Simulation summary

HSE gives scheelite SrWO4 (I41/a) a calculated smallest valence-to-conduction band separation at the same k-point of 6.18 eV.

r²SCAN gives Ba7Au2In2 (Cmmm) a plasma frequency of 2.10 eV, an RMS Fermi velocity of 2.70 ×10⁵ m/s, a bulk resistivity × electron mean free path of 32.4 ×10⁻¹⁶ Ω m², a ħω_p,min of 1.95 eV, a maximum plasma frequency of 2.28 eV and an electrical resistivity times electron mean free path (ρ·λ) for transport along the best axis of 29.6 ×10⁻¹⁶ Ω m².

r2SCAN+rVV10 with HSE06 band edges predicts that orthorhombic La2TiO5(001) covered by AlB2-type YSi2(10-11) (remark: this method failed a lab check: a barrier's change between two metals on one substrate) has a Schottky barrier Φ_n of 0.87 eV and a Schottky barrier Φ_p of 4.22 eV.

PBEsol+SOC gives Nb at the As position (3-fold site) in alpha-As2Te3 (1/12 substitution) (remark: doubtful: the moment doesn't fit the electron count, so bands are partly filled on this k-mesh) a M_tot per cell of 0.548 Bohr magnetons, a largest on-site spin moment of 0.289 Bohr magnetons and a magnitude of the largest atomic orbital magnetic moment of 0.023 Bohr magnetons.

r²SCAN predicts that the (101) facet of Ti5RhSb2 (I4/mcm) (top layer Ti, then Sb) has a specific surface energy of 1.55 J m-2.

r2SCAN with HSE06 band edges gives Al at the Zn position in Zn4V2O9 (P21) (crystallographic site 2a located at 0.28, 0.7, 0.39) (remark: further charges may be stable) a full width at half maximum of the emission band at 300 K for hole capture at charge 0 of 0.61 eV.

r²SCAN predicts that Ni5Al3 (Cmmm) ((010) in-plane biaxial strain of +2%) has an atomic volume of 11.5 Å^3/atom.

r²SCAN gives a thin (11-20)-oriented layer of YTlGeBr6 (~14 Å thick, indexed on the ordered crystal's axes, outermost Br replaced by Cl) a calculated band gap E_g of 3.73 eV.